Formula, Symmetry, Method, Mean free path of electrons at 300 K in r2SCAN [nm]
YTcRu, Ima2, "phonons alone in r2SCAN, at 300 K", 2.4